Compound & Space group & Functional & Result \\
\hline
CaMgGe & P4/nmm & r²SCAN & in-plane (ab) electron effective mass 0.42 m_0; effective electron mass in the c direction 0.67 m_0 \\
orthorhombic Sr2Ta2O7(010) covered by cubic Rb3AuO(110) & - & r2SCAN+rVV10 & work of interfacial separation 0.80 J/m²; shortest interatomic distance across the interface 2.30 Å; interface dipole Δ -2.07 eV \\